Calculated properties

NiAg2K3F9 [P-3m1, no. 164] was studied in r2SCAN meta-GGA, where its Curie temperature (Tc) equals 387 K, its T_MFA equals 616 K, its paramagnetic Curie–Weiss temperature equals -346 K and its magnon bandwidth equals 808 meV.
WCaLiF8 [I-4, no. 82] was studied in r²SCAN+U, where its Curie temperature (Tc) equals 0.20 K, its T_MFA equals 0.26 K, its paramagnetic Curie–Weiss temperature equals 0.26 K, its magnon bandwidth equals 0.22 meV, its spin wave stiffness D equals 0.69 meV Å² and its exchange stiffness A equals 0.00 pJ/m.
Within r2SCAN meta-GGA, V2CrSr3O9 [P-3m1, no. 164] is found to have a Curie temperature (Tc) of 196 K, a T_MFA of 259 K, a paramagnetic Curie–Weiss temperature of -64 K and a magnon bandwidth of 498 meV.
Within r²SCAN+U+rVV10, MoLi2Cl6 [R-3, no. 148] is found to have a Curie temperature (Tc) of 5.2 K, a T_MFA of 7.5 K, a paramagnetic Curie–Weiss temperature of 7.5 K, a magnon bandwidth of 4.4 meV, a spin wave stiffness D of 9.6 meV Å² and an exchange stiffness A of 0.04 pJ/m.
CuFeHfSc [P4mm, no. 99] was studied in r2SCAN meta-GGA, where its Curie temperature (Tc) equals 397 K, its T_MFA equals 529 K and its paramagnetic Curie–Weiss temperature equals 529 K.
AgNiSe2 [R-3m] was studied in r2SCAN meta-GGA, where its Curie temperature (Tc) equals 184 K.
Cu3MgV4O14 [P1] was studied in r²SCAN+U, where its Curie temperature (Tc) equals 8.5 K, its T_MFA equals 19 K, its paramagnetic Curie–Weiss temperature equals -17 K, its magnon bandwidth equals 13 meV, its spin wave stiffness D equals 44 meV Å² and its exchange stiffness A equals 0.06 pJ/m.
Within r2SCAN meta-GGA, Ba2InRhO6 [Fm-3m] is found to have a Curie temperature (Tc) of 200 K, a T_MFA of 258 K, a paramagnetic Curie–Weiss temperature of 258 K and a magnon bandwidth of 95 meV.
PtVNb6 [Pm-3, no. 200] was studied in r2SCAN meta-GGA, where its Curie temperature (Tc) equals 185 K, its T_MFA equals 255 K, its paramagnetic Curie–Weiss temperature equals 255 K and its magnon bandwidth equals 184 meV.
Within r2SCAN meta-GGA, La3Ge2 [P4/mbm, no. 127] is found to have a Curie temperature (Tc) of 54 K, a T_MFA of 71 K, a paramagnetic Curie–Weiss temperature of 69 K and a magnon bandwidth of 253 meV.
Within r2SCAN meta-GGA, PdCrO4 [I41md] is found to have a Curie temperature (Tc) of 239 K, a T_MFA of 408 K, a paramagnetic Curie–Weiss temperature of 408 K and a magnon bandwidth of 212 meV.
Within r²SCAN+U, double perovskite IrNiLa2O6 is found to have a Curie temperature (Tc) of 31 K, a T_MFA of 59 K, a paramagnetic Curie–Weiss temperature of -44 K, a magnon bandwidth of 45 meV, a spin wave stiffness D of 128 meV Å² and an exchange stiffness A of 0.41 pJ/m.
AgVS2O8 [R-3, no. 148] was studied in r²SCAN+U, where its Curie temperature (Tc) equals 2.0 K, its T_MFA equals 3.7 K, its paramagnetic Curie–Weiss temperature equals 3.7 K, its magnon bandwidth equals 1.4 meV, its spin wave stiffness D equals 1.6 meV Å² and its exchange stiffness A equals 0.01 pJ/m.
Co2EuAs2 [I4/mmm, no. 139] was studied in r²SCAN+U, where its Curie temperature (Tc) equals 184 K, its T_MFA equals 230 K and its magnon bandwidth equals 244 meV.
Ru6V5Sc [Cmmm, no. 65] was studied in r2SCAN meta-GGA, where its Curie temperature (Tc) equals 289 K, its T_MFA equals 476 K, its paramagnetic Curie–Weiss temperature equals 475 K and its magnon bandwidth equals 421 meV.
Within r2SCAN meta-GGA, Mn4MgCu3O12 [Im-3, no. 204] is found to have a Curie temperature (Tc) of 225 K, a T_MFA of 320 K, a paramagnetic Curie–Weiss temperature of -256 K and a magnon bandwidth of 276 meV.
Within r2SCAN meta-GGA, Sn2Y5Sb2 [Cmce, no. 64] is found to have a Curie temperature (Tc) of 74 K, a T_MFA of 89 K, a paramagnetic Curie–Weiss temperature of 88 K and a magnon bandwidth of 309 meV.
Within r2SCAN meta-GGA, La10Si3Sb3 [P-62m, no. 189] is found to have a Curie temperature (Tc) of 291 K, a T_MFA of 554 K, a paramagnetic Curie–Weiss temperature of 503 K and a magnon bandwidth of 988 meV.
Within r2SCAN meta-GGA, La4Sn2As [I-42d] is found to have a Curie temperature (Tc) of 47 K, a T_MFA of 54 K and a paramagnetic Curie–Weiss temperature of 54 K.